Nb₂O₃F₃ (P-3m1) / r2SCAN+rVV10 / cell volume: 406.1 Å³ / number of atoms in the cell: 24
ScCrSbO₆ (Cc) / r2SCAN+U / volume of the conventional unit cell (Z = 4): 401.4 Å³ / volume per atom: 11.15 Å³